First-principles data

With r²SCAN with HSE06 band edges, we obtain for B vacancy in Pr2MoB2O9 [P-1] (site 2i at 0.24 0.75 0.84) (remark: further charges may be stable) a zero-phonon transition energy for hole capture by the q = -3 defect of 2.84 eV, a Franck–Condon relaxation energy on hole trapping by the -3 charge state of 0.90 eV, an average phonon energy ⟨ħω⟩ for hole trapping at a defect of charge -3 of 41 meV, a HR factor S, lower limit (h⁺ capture, charge state -3) of 21.8, a classical hole capture barrier from the configuration coordinate diagram (initial charge -3) of 1.04 eV and an emission peak energy for radiative hole capture in charge state -3 of 1.94 eV. Calculations on Mg substituting for Hf in ferroelectric orthorhombic HfO$_2$ with r²SCAN with HSE06 band edges yield a zero-phonon energy for electron capture at a centre of charge 0 of 4.78 eV, a relaxation energy E$_{rel}$ (electron capture, initial charge 0) of 3.93 eV, a mean phonon energy ħω for electron capture at q = 0 of 68 meV, a lower limit on the Huang–Rhys factor for electron capture by a center of charge 0 of 58.2 and a configuration-coordinate crossing-point barrier for electron capture by the 0 charge state of 0.05 eV. With r²SCAN with HSE06 band edges, we obtain for a native O interstitial in K$_2$Na$_4$Be$_2$O$_5$ [P4$_2$/mnm] (remark: further charges may be stable) a zero-phonon transition energy for hole capture by the q = -2 defect of 2.49 eV, a Franck–Condon relaxation energy on hole trapping by the -2 charge state of 0.74 eV, an average phonon energy ⟨ħω⟩ for hole trapping at a defect of charge -2 of 55 meV, a HR factor S, lower limit (h⁺ capture, charge state -2) of 13.3, a classical hole capture barrier from the configuration coordinate diagram (initial charge -2) of 1.04 eV and an emission peak energy for radiative hole capture in charge state -2 of 1.75 eV. With r²SCAN with HSE06 band edges, we obtain for In substituting for Cd in Cd$_4$Al$_6$MoO$_{16}$ [I$\bar{4}$3m] a zero-phonon transition energy for hole capture by the q = 0 defect of 3.92 eV, a Franck–Condon relaxation energy on hole trapping by the 0 charge state of 1.22 eV, an average phonon energy ⟨ħω⟩ for hole trapping at a defect of charge 0 of 59 meV, a classical hole capture barrier from the configuration coordinate diagram (initial charge 0) of 1.50 eV, an emission peak energy for radiative hole capture in charge state 0 of 2.70 eV and a FWHM at room temperature of the luminescence from hole capture by a centre of charge 0 of 0.70 eV. With r²SCAN with HSE06 band edges, we obtain for Ba substituting for Sr in β-SrNH a zero-phonon energy for electron capture at a centre of charge +1 of 2.95 eV, a relaxation energy E$_{rel}$ (electron capture, initial charge +1) of 0.65 eV, a mean phonon energy ħω for electron capture at q = +1 of 45 meV, a lower limit on the Huang–Rhys factor for electron capture by a center of charge +1 of 14.5, a configuration-coordinate crossing-point barrier for electron capture by the +1 charge state of 2.02 eV and a vertical emission energy for radiative electron capture by the +1 state of 2.29 eV. Calculations on H at an interstitial site in BaSr$_3$F$_8$ [Pm$\bar{3}$m] with r²SCAN with HSE06 band edges yield a zero-phonon transition energy for hole capture by the q = -1 defect of 5.06 eV, a Franck–Condon relaxation energy on hole trapping by the -1 charge state of 1.72 eV, an average phonon energy ⟨ħω⟩ for hole trapping at a defect of charge -1 of 35 meV, a HR factor S, lower limit (h⁺ capture, charge state -1) of 49.1 and an emission peak energy for radiative hole capture in charge state -1 of 3.33 eV. With r²SCAN with HSE06 band edges, we obtain for a vacancy on the S sublattice in AgCu$_2$PS$_4$ [I$\bar{4}$2m] a zero-phonon transition energy for hole capture by the q = -2 defect of 1.86 eV, a Franck–Condon relaxation energy on hole trapping by the -2 charge state of 0.36 eV, an average phonon energy ⟨ħω⟩ for hole trapping at a defect of charge -2 of 17 meV, a classical hole capture barrier from the configuration coordinate diagram (initial charge -2) of 1.59 eV, an emission peak energy for radiative hole capture in charge state -2 of 1.50 eV and a FWHM at room temperature of the luminescence from hole capture by a centre of charge -2 of 0.33 eV. Calculations on Ho on In's site in ZnIn2TeSe3 [P1] (site 1a at 0.26 0.77 0.51) with r²SCAN+rVV10 with HSE06 band edges yield a zero-phonon energy for electron capture at a centre of charge +1 of 1.45 eV, a relaxation energy E$_{rel}$ (electron capture, initial charge +1) of 0.81 eV, a vertical emission energy for radiative electron capture by the +1 state of 0.64 eV and a photoluminescence linewidth at room temperature for recombination of a conduction-band electron with the defect in charge state +1 of 0.49 eV. Calculations on Fe substituting for Te in monoclinic Bi$_2$Te$_2$O$_5$(TeO$_3$)$_2$ (4e site (0.04, 0.16, 0.25)) with r²SCAN with HSE06 band edges (remark: further charges may be stable) yield a zero-phonon transition energy for hole capture by the q = -2 defect of 2.30 eV, a Franck–Condon relaxation energy on hole trapping by the -2 charge state of 0.96 eV, an average phonon energy ⟨ħω⟩ for hole trapping at a defect of charge -2 of 51 meV, a HR factor S, lower limit (h⁺ capture, charge state -2) of 18.7, a classical hole capture barrier from the configuration coordinate diagram (initial charge -2) of 0.47 eV and an emission peak energy for radiative hole capture in charge state -2 of 1.34 eV. With HSE06, we obtain for Al substituting for Mg in wurtz-stannite Cu$_2$MgSiSe$_4$ a zero-phonon transition energy for hole capture by the q = 0 defect of 1.92 eV, a Franck–Condon relaxation energy on hole trapping by the 0 charge state of 0.29 eV, an average phonon energy ⟨ħω⟩ for hole trapping at a defect of charge 0 of 30 meV, a HR factor S, lower limit (h⁺ capture, charge state 0) of 9.6, a classical hole capture barrier from the configuration coordinate diagram (initial charge 0) of 2.26 eV and an emission peak energy for radiative hole capture in charge state 0 of 1.63 eV. Calculations on a native Ge interstitial in Sr$_2$GeO$_4$ [P2$_1$/c] with r²SCAN with HSE06 band edges (remark: further charges may be stable) yield a zero-phonon transition energy for hole capture by the q = +3 defect of 2.89 eV, a Franck–Condon relaxation energy on hole trapping by the +3 charge state of 2.31 eV, an average phonon energy ⟨ħω⟩ for hole trapping at a defect of charge +3 of 43 meV, a HR factor S, lower limit (h⁺ capture, charge state +3) of 53.3 and a classical hole capture barrier from the configuration coordinate diagram (initial charge +3) of 0.04 eV. With r²SCAN with HSE06 band edges, we obtain for Sb substituting for Ge in kyanite-type Al$_2$GeO$_5$ (Wyckoff position 2i (0.21, 0.7, 0.07)) a zero-phonon transition energy for hole capture by the q = 0 defect of 3.92 eV, a Franck–Condon relaxation energy on hole trapping by the 0 charge state of 1.27 eV, an average phonon energy ⟨ħω⟩ for hole trapping at a defect of charge 0 of 84 meV, a HR factor S, lower limit (h⁺ capture, charge state 0) of 15.1, a classical hole capture barrier from the configuration coordinate diagram (initial charge 0) of 1.39 eV and an emission peak energy for radiative hole capture in charge state 0 of 2.65 eV.